First-principles data

| Formula | Space group | System | Theory | Electronic heat capacity coefficient γ [mJ/(mol K²)] |
|---|---|---|---|---|
| Pd₅Al | Pmmn | - | PBEsol+DMFT | 8.946 |
| NbAu₂ | P6/mmm | - | PBEsol+DMFT | 2.547 |
| Rh₂Co₃ | R3̄m | (101̄1) surface, 4.5 Å slab | PBEsol+DMFT | 114.10 |
| CaTi₂Ir₂ | I4/mmm | - | PBEsol+DMFT | 11.255 |
| W₃TiC₂Si₂ | P3m1 | - | PBEsol+DMFT | 7.672 |
| Sr₂Ni₂GeSi | P4mm | - | PBEsol+DMFT | 10.356 |
| LiCoN | Pmn2₁ | biaxial ε∥ = +1.5%, (010) plane | PBEsol+DMFT | 6.168 |
| MgRuO4 | Pnc2 | +1.6% biaxial strain in the (001) plane, other dimensions held | PBEsol+DMFT | 11.172 |